Computed values

compound	symmetry	system	method	remark	result	experimental value
VCo3Al2	P4/mmm	+1.2% uniaxial strain along [001]	PET-OMat-S (machine-learned potential)	-	strain energy 0.690 meV per atom; tension-positive uniaxial stress 1.422 GPa	-
WYSr2O6	P2_1/c	-	r²SCAN+U	-	log-log slope of magnetic moment versus volume 0.69; B 144 GPa	-
Zn2HgCdTe4	Pm	-	DFT (PBEsol)	-	volume per atom 31.1 A^3/atom	-
CrMg2BiO6	Cmcm	-	r²SCAN+U	-	electron effective mass along the c axis 1.3 m₀; electron effective mass along b 3.4 m₀; electron effective mass along [100] 6.9 m₀	-
InAl3Ga4As6P2	Cm	-	HSE12	-	calculated Eg 2.05 eV	-
ThTe2I2	C2/m	(110) face, top layer I, then Te, from the bulk band edges	r²SCAN+rVV10	-	surface ionization potential (IP) 6.05 eV	-
SnRhHfLi	F-43m	-	DFT (PBEsol)	-	enthalpy of formation -0.77 eV atom⁻¹	-
ReTi gate on a-ZrO2	-	-	r2SCAN meta-GGA	a learned potential made the glass	workfunction of the detached gate metal 3.70 eV; ideal work of separation with unrelaxed surfaces 3.92 J/m2	-
spinel ZnAl2S4(100)/β-TeO3(01-12) interface	-	-	r²SCAN+rVV10	-	interface separation energy 2.07 J/m2; d_min (film–substrate) 1.76 Å; potential step due to the interface dipole -0.904 eV	-
CrBa3O6	Cmc2_1	-	r2SCAN meta-GGA	-	mean atoms-in-molecules (AIM) basin volume for Ba 27.3 Å3; mean atoms-in-molecules (AIM) basin volume for Cr 7.5 Å3; mean atoms-in-molecules (AIM) basin volume for O 18.7 Å3	-
MgGa	Cmcm	-	r2SCAN meta-GGA	-	magnitude of the Ga quadrupole coupling constant 22.4 MHz; max. NQR freq. (Ga) 11.2 MHz	-
Zr8Sc2O19	P-4m2	-	r2SCAN meta-GGA	-	largest longitudinal piezoelectric stress constant 0.62 C/m2; longitudinal d_max 7.3 pC/N; highest shear-mode piezoelectric charge coefficient 19.1 pC/N; absolute value of the hydrostatic piezoelectric charge coefficient 0.0 pC/N; max. longitudinal piezo voltage constant g 18.5 mV m/N; largest electromechanical coupling k_t² 0.3 %	-
AgTl2F8	C2/m	-	r2SCAN meta-GGA	-	volume per atom 14.6 A^3/atom	-
Co2SrSi	R-3m	-	r2SCAN meta-GGA	-	elastic shear modulus 37.2 GPa; tensile modulus 97.4 GPa; Poisson's ratio ν 0.31; mass density 5.00 g/cm³; B 80.2 GPa; Ranganathan–Ostoja-Starzewski anisotropy index 6.8	-
Mg2LaH7	P4_12_12	-	r2SCAN meta-GGA	-	first-order pressure coefficient of the electronic gap 10.7 meV/GPa; calculated bandgap volume deformation potential αV -0.72 eV; calculated direct-gap volume deformation potential aV -0.89 eV; B 67.3 GPa	-
Ga3V	I4/mmm	-	SevenNet-0 (machine-learned potential)	-	bulk modulus K 115 GPa	-
Al3InP4	Amm2	(100)-plane biaxial strain: +2%, cell clamped out of plane	evGW0@PBEsol	-	calculated Eg^dir 2.097 eV	-
TaBaSbO6	P-31c	conduction-band electrons	HSE06 + spin-orbit coupling	-	absolute Seebeck coefficient S(T = 300 K) at doping level N = 1e+18 cm⁻³ -556 μV/K; absolute Seebeck coefficient S(T = 300 K) at doping level N = 1e+19 cm⁻³ -359 μV/K; absolute Seebeck coefficient S(T = 300 K) at doping level N = 1e+20 cm⁻³ -167 μV/K; absolute Seebeck coefficient S(T = 300 K) at doping level N = 1e+21 cm⁻³ -27 μV/K	-
Al4Te4BrClI2	P1	-	PET-OMAD-S (machine-learned potential)	doubtful: it includes the strain energy of another functional's geometry	enthalpy of formation -0.70 eV atom⁻¹	-
CuRb2Br7	I4/mmm	-	r²SCAN+rVV10	-	calculated minimum direct energy gap 0.60 eV	-
ScInCs2S4	P-3m1	-	DFT-LDA	-	average electron effective mass 0.71 m₀	-
cubic LaAlO3(110) covered by hexagonal Ti(10-11)	-	-	r²SCAN+rVV10 with HSE06 band edges	this method failed a lab check: a barrier's change between two metals on one substrate	n-type Schottky barrier height 0.49 eV; p-type Schottky barrier height 4.38 eV	-
Ga6NiCa	P4/mmm	(001) face, top layer a half layer of Ca, then Ga	r2SCAN meta-GGA	-	directionally averaged tensile surface stress 2.3 N/m	-
TlI-type SnS	-	(001)-plane biaxial strain: +3%, cell clamped out of plane	HSE12s	-	calculated Eg 0.88 eV	unstrained SnS (orthorhombic, Pnma): band gap 1.08 eV (single crystal, 300 K, indirect, optical absorption)